Crystal & Space group & System & Theory & Remark & Result \\
\hline
Ta2Pd4Hg3 & C2/m & - & HSE06 & - & density of states within about 0.2 eV of the Fermi level 0.331 states/eV per atom \\
Zr$_{3}$TaN$_{4}$ & Pmm2, #25 & - & TM & doubtful: it includes the strain energy of another functional's geometry & formation energy -1.67 eV per atom \\
YGeRuO$_{6}$ & P$\bar{3}$1c, #163 & u: 4.7, double counting: following, bands: pbesol, kelvin: 600 & PBEsol+DMFT at 600 K with U = 4.7 eV & - & magnetic ions' share of the states at the poorer edge of the gap by DMFT, taken as 0 if there is no gap or a wide band sets it 53 % \\
Y$_{2}$W$_{2}$O$_{9}$ & P$\bar{1}$, #2 & - & HSE06 & - & computed band gap 4.48 eV \\